With r²SCAN, we obtain for CuSrSeF in P4/nmm (+1.5% biaxial strain in the (001) plane) (remark: doubtful) a hole conductivity effective mass (directional harmonic mean) of 0.793 m0. Calculations on TiCaO<sub>3</sub> in R-3c with r²SCAN yield an electron density-of-states effective mass of 3.4 m0, a 300 K effective density of conduction-band states N<sub>C</sub> of 1.6e+20 per cm³, a ΔE to next CB of 0.00 eV, a m<sub>h</sub> of 2.5 m0, a m<sub>dh</sub>* of 5.2 m0 and an effective density of states in the valence band at 300 K of 3e+20 per cm³. With r²SCAN+rVV10, we obtain for melt-quenched amorphous AlHfON (22.9 at.% Al, 18.7 at.% Hf, 31.5 at.% O and 26.9 at.% N) (remark: a learned potential made the glass; this method failed its lab check; its conductivities tend to be low) an AF thermal conductivity at 600 K of 1.03 W/mK. With r²SCAN, we obtain for Al<sub>4</sub>InSb<sub>3</sub>As<sub>2</sub> in R3m (on the lattice of GaAl4Sb3As2) a minimum optical phonon frequency ω<sub>min</sub> at the Γ point (imaginary modes negative) of 36.51 cm-1. With r²SCAN + spin-orbit coupling, we obtain for hole-type charge carriers in ordered Mg<sub>0.75</sub>Zn<sub>0.25</sub>Se in P-43m a maximum PF/τ at 300 K of 9.8 ×10¹⁰ W/(m K² s), a maximum PF/τ at 600 K of 32 ×10¹⁰ W/(m K² s) and a maximum PF/τ at 900 K of 56 ×10¹⁰ W/(m K² s). Calculations on Al<sub>3</sub>Ir<sub>2</sub>NiHfSc<sub>2</sub> in Amm2 with r²SCAN yield a Sc-site V<sub>zz</sub> of 2.47 ×10²¹ V/m², an electric field gradient asymmetry η at the scandium nucleus of 0.35, a Sc quadrupolar coupling constant C<sub>Q</sub> (absolute value) of 13.2 MHz and a position of the highest-frequency peak in the scandium NQR spectrum of 2.78 MHz. Calculations on Y2CoPt in Pmc21 with r²SCAN yield an elastic shear modulus of 30.0 GPa, a Young's modulus E of 80.5 GPa, a Poisson's ratio σ of 0.34, a ρ of 8.23 g/cc, a bulk modulus (K) of 83.2 GPa and a universal elastic anisotropy (A<sub>U</sub>) of 0.27. With r²SCAN, we obtain for Zn<sub>3</sub>Ir<sub>2</sub>Hf<sub>3</sub> in P-62m a bulk modulus B<sub>0</sub> of 139 GPa. With TASK, we obtain for CdZn<sub>2</sub>HgSSe<sub>3</sub> in Cm a m<sub>e</sub>* of 0.15 m0. Calculations on IrCrCl<sub>6</sub> in C2 with r²SCAN+U+rVV10 yield a saturation magnetic polarisation J<sub>s</sub> of 0.20 T. With r²SCAN+rVV10 with HSE06 band edges, we obtain for cubic YSb (100) on top of hexagonal NaO (10-10) (remark: this method failed a lab check: a barrier's change between two metals on one substrate) an electron injection barrier of 1.34 eV and a hole injection barrier of 2.63 eV. With GGA-PBEsol, we obtain for ReCaF<sub>6</sub> in R-3 (-2.4% uniaxial strain along [0001]) (remark: doubtful: the cell may not be fully relaxed) a strain energy of 0.251 meV atom⁻¹ and an axial stress under uniaxial loading (tensile positive) of -0.413 GPa. With r²SCAN with the coupling to phonons, we obtain for Al<sub>4</sub>ZnNi in I4<sub>1</sub>/amd a γ (r2SCAN, with SOC correction if any) of 5.67 mJ/(mol K²). Calculations on orthorhombic Sr<sub>2</sub>PdO<sub>3</sub> (101)/trigonal ZrSe<sub>2</sub> (0001) with r²SCAN+rVV10 yield a work of separation per unit area of 0.771 J/m^2 and a closest atomic contact across the interface of 3.12 Å. Calculations on a Te<sub>P</sub> center (site 2 of 5) in In<sub>6</sub>P<sub>5</sub>As in Pm (1 in 10) with r²SCAN yield a unit-cell parameter a of 7.423 Å, a unit-cell parameter b of 4.255 Å, a unit-cell parameter c of 10.37 Å, a mean dopant–neighbour distance over the 4 closest atoms of 2.878 Å and a relative change in volume per atom of 4.195 %. With r²SCAN shifted to the HSE06 gap, we obtain for K2NaH3 in P-3m1 a long-wavelength limit of the optical refractive index n<sub>∞</sub> of 1.61, a high-frequency dielectric constant ε<sub>∞</sub> of 2.59, a refractive index at 589 nm of 1.66, a long-wavelength Δn of 0.005, an optical anisotropy Δn (589 nm) of 0.007 and an Abbe number of 18.